r2SCAN+rVV10 run on K₂LaBr₅ (Pnma) finished: EFG tensor eigenvalue V_zz for K = 0.75 ×10²¹ V/m², K quadrupolar asymmetry parameter η_Q = 0.90, absolute value of the nuclear quadrupole coupling constant of potassium = 1.10 MHz, highest zero-field quadrupole resonance frequency of the K nuclei = 0.620 MHz, EFG tensor eigenvalue V_zz for La = -5.28 ×10²¹ V/m², La quadrupolar asymmetry parameter η_Q = 0.92
the RPA on formation and cohesion (on r2SCAN's orbitals) run on Sc3SbSe2 (R-3m) finished: E_f (RPA) = -1.51 eV atom⁻¹, E_coh (RPA) = 4.72 eV atom⁻¹
r2SCAN+rVV10 run on Pr₂O₂S (P-3m1) finished: ρ_calc = 6.03 g/cm³, decomposition energy (negative if stable) = -127 meV atom⁻¹ [measured: density = 6.16 g/cm³ (hexagonal)]
r2SCAN+rVV10 run on Y3Au3Bi4 (I-43d) finished: avg. Bader vol. (Y) = 16.8 Å^3, avg. Bader vol. (Au) = 26.7 Å^3, avg. Bader vol. (Bi) = 31.0 Å^3
DFT-r2SCAN run on Y(SO4)(OH) (P21/c), (100) surface, ending in OH over O and O finished: surface energy per unit area = 0.63 J m⁻²
MACE-MPA-0 (machine-learned potential) run on Ca₃Ag₃As₂Sb (P-62m) finished: E_f = -0.76 eV atom⁻¹
DFT-HSE06 run on Li₄CeSm₃S₈ (R-3m) (remark: 4f levels left out) finished: calculated bandgap = 2.51 eV
DFT-r2SCAN run on La₂NiRh (001) (Amm2), no spin finished: surface energy per unit area = 0.66 J m⁻²